{"compound": "Ba3Gd2O7", "space_group": "No. 139", "method": "r2SCAN", "remark": "metallic, and in good metals electrons carry most of the heat", "bulk over shear modulus": 1.92, "longitudinal sound speed [km/s]": 4.96, "transverse sound speed [km/s]": 2.75, "mean sound speed [km/s]": 3.06, "Debye temperature [K]": 349, "minimum lattice thermal conductivity [W/(m K)]": 0.85}
{"compound": "SrMgBiF", "space_group": "No. 129", "method": "r2SCAN+rVV10", "bulk over shear modulus": 1.67, "longitudinal sound speed [km/s]": 3.71, "transverse sound speed [km/s]": 2.14, "mean sound speed [km/s]": 2.38, "Debye temperature [K]": 246, "minimum lattice thermal conductivity [W/(m K)]": 0.54}
{"compound": "La2Pt2Ag3", "space_group": "C2/m", "method": "r2SCAN", "remark": "metallic, and in good metals electrons carry most of the heat", "bulk over shear modulus": 3.58, "longitudinal sound speed [km/s]": 3.43, "transverse sound speed [km/s]": 1.55, "mean sound speed [km/s]": 1.75, "Debye temperature [K]": 185, "minimum lattice thermal conductivity [W/(m K)]": 0.46}
{"compound": "Ag2GeSbTe4", "space_group": "No. 10", "method": "r2SCAN+rVV10", "remark": "metallic, and in good metals electrons carry most of the heat", "bulk over shear modulus": 2.32, "longitudinal sound speed [km/s]": 3.66, "transverse sound speed [km/s]": 1.91, "mean sound speed [km/s]": 2.14, "Debye temperature [K]": 214, "minimum lattice thermal conductivity [W/(m K)]": 0.47}
{"compound": "FrSbO3", "space_group": "No. 148", "method": "r2SCAN+rVV10", "bulk over shear modulus": 1.60, "longitudinal sound speed [km/s]": 3.02, "transverse sound speed [km/s]": 1.77, "mean sound speed [km/s]": 1.96, "Debye temperature [K]": 210, "minimum lattice thermal conductivity [W/(m K)]": 0.47}
{"compound": "Y3AlGe3", "space_group": "No. 63", "method": "r2SCAN", "remark": "metallic, and in good metals electrons carry most of the heat", "bulk over shear modulus": 1.51, "longitudinal sound speed [km/s]": 5.33, "transverse sound speed [km/s]": 3.16, "mean sound speed [km/s]": 3.50, "Debye temperature [K]": 374, "minimum lattice thermal conductivity [W/(m K)]": 0.83}
{"compound": "LiYMo3O8", "space_group": "No. 156", "method": "r2SCAN+U", "bulk over shear modulus": 2.68, "longitudinal sound speed [km/s]": 5.99, "transverse sound speed [km/s]": 2.99, "mean sound speed [km/s]": 3.35, "Debye temperature [K]": 432, "minimum lattice thermal conductivity [W/(m K)]": 1.2}
{"compound": "Mn24Co5", "space_group": "No. 1", "method": "r2SCAN", "remark": "metallic, and in good metals electrons carry most of the heat", "bulk over shear modulus": 1.48, "longitudinal sound speed [km/s]": 4.79, "transverse sound speed [km/s]": 2.86, "mean sound speed [km/s]": 3.16, "Debye temperature [K]": 397, "minimum lattice thermal conductivity [W/(m K)]": 1.0}